First-principles data

crystal; space group; case; functional; remark; result
Tl3Rh3NpS8; R-3m; -; r2SCAN meta-GGA; -; Np magnetic moment 2.82 μB
PdS (001) with an Ag (100) overlayer; -; -; r²SCAN+rVV10; this method failed a lab check: work of separation; interfacial work of separation 1.65 J/m²
RhCuGa2; I-4m2; -; HSE06 hybrid DFT; -; lowest zone-center optical phonon frequency (negative if imaginary) 87.58 cm⁻¹
Cs4IBr3; Cmmm; -; r²SCAN+rVV10; -; "⟨V_Bader⟩(Cs) 41.4 Å³; ⟨V_Bader⟩(I) 61.3 Å³; ⟨V_Bader⟩(Br) 49.5 Å³"
Pt5ZnSe; P4/mmm; -; SevenNet-l3i5 (machine-learned potential); -; "elastic stiffness coefficient c44 40.36 GPa; Poisson's ratio from the Hill-averaged bulk and shear moduli 0.391; polycrystalline longitudinal elastic wave velocity vl 3.795 km s⁻¹; isotropic aggregate VS 1.607 km s⁻¹; elastic Debye temperature θD 213.4 K"
TlPbI2Br; Cmcm; -; r²SCAN shifted to the HSE06 gap+SOC; -; "calculated absorption threshold measured from the band-gap energy 0.18 eV; threshold energy for direct absorption of 10 per micrometer 2.78 eV; direct optical absorption coefficient α at λ = 589 nm 0.00 per μm; maximum theoretical PV efficiency for a 0.5-micrometer-thick absorber (direct absorption only) 15.9 %"
Si2ON2; Cmc21; C on Si's site; DD-RSH-CAM; further charges may be stable; "(0/-2) transition level above the valence band 6.30 eV; (0/-2) transition level below the conduction band 1.83 eV"
SrCuMnSe3; Cmcm; -; HSE06 hybrid DFT; -; calculated bandgap energy 0.00 eV